Computed values

compound	space group	theory	electron effective mass [electron masses]
AcK2SbTe4	No. 10	r2SCAN+rVV10	0.28
Al4SSe2Te	No. 156	r2SCAN+D3(BJ)	0.48
AgCr2CuO4	No. 187	r2SCAN+U	3.00
MgSSeTeZn2	No. 5	MGGAC	0.23
LuOPZn	No. 166	PBEsol	0.33
cubic CsLiMoO4	-	r2SCAN	3.00
AgAlGeTe4	No. 82	r2SCAN+rVV10	0.41
rutile HfO2	No. 136	r2SCAN, without spin-orbit coupling, over all directions	0.90
H6MgO6Sr2	No. 14	r2SCAN	0.45
AlAs2Cu2GaO10	No. 4	r2SCAN	22.00
AgAuF6	No. 149	r2SCAN	1.60
C18H28N4O8	No. 2	r2SCAN+rVV10	5.00
CdO6Pb2Te	No. 225	LDA (VWN)	0.34
Ba4P2S	No. 64	r2SCAN	0.27
C14H28CoNa2O20	P-1	r2SCAN+U+rVV10	33.00
O3-CoNaO2	No. 166	r2SCAN+U	1.30
Cl2N3SSeV	No. 2	r2SCAN+rVV10	3.25
CdPb2Se4Zn	No. 6	PBEsol	0.47
C12H11BrN2O2S	No. 2	r2SCAN+rVV10	8.40
C14N2H6SeS	No. 1	rVV10	0.47
BrCaHS	No. 186	r2SCAN+rVV10	0.88
LaNpO6Y	No. 163	r2SCAN	32.00
Ag3Bi2Fr3	No. 166	r2SCAN+rVV10	0.21
Al2GaNP2	No. 44	LDA	0.23
BiDyNa2Se4	No. 10	r2SCAN+rVV10	0.32
BaLaNbO6Zn	No. 1	r2SCAN	2.80
C11H11NO5Zn	No. 2	r2SCAN+rVV10	24.00
NiTeO3	Pnma	r2SCAN+U	2.60
CsAl(NH2)4	P4/n	r2SCAN+rVV10	0.41
Pu2Cl5	C2/c	r2SCAN+rVV10	39.00
ErGdRb2S4	No. 164	r2SCAN+rVV10	0.68
Sr2Cu2SeSF2	P4mm	r2SCAN	0.34